Calculations on W2Pt3 in I4/mmm (with the lattice vectors of V2Pt3) with BEEF-vdW yield a calculated Eg of 0.00 eV. Calculations on ordered AgCu2TaTe0.5Se3.5 in Cm with r2SCAN+rVV10 yield a calculated Eg of 1.57 eV. Calculations on B1 zinc oxide (ε_[001] = +0.5%, uniaxial) with HSE yield a calculated Eg of 2.68 eV. When unstrained ZnO (phase not stated) is measured, the band gap is 3.4 eV (Zn-excess phosphor). Calculations on CuBiO2 in P21/m with GGA-PBEsol yield a calculated Eg of 0.76 eV. With HSE, we obtain for SrLa2PtO6 in P21/c a calculated Eg of 3.91 eV. Calculations on ordered Na0.5K0.5Br in Fm-3m with HSE yield a calculated Eg of 4.40 eV. Calculations on K4InBrCl4 in Cm (-2.4% biaxial strain in the (001) plane) with GLLB-SC yield a calculated Eg of 5.15 eV. With r2SCAN+rVV10, we obtain for KPuBr4 in C2/m a calculated Eg of 0.91 eV. Calculations on TaAlCo3Ni in R3m with SOGGA yield a calculated Eg of 0.00 eV. With HSE, we obtain for Sr2Ti2Sb2OF2 in I4/mmm a calculated Eg of 0.00 eV. With r²SCAN, we obtain for Ti3NTe in Cmcm a calculated Eg of 0.00 eV. Calculations on NbCrAl in Amm2 with r²SCAN yield a calculated Eg of 0.00 eV.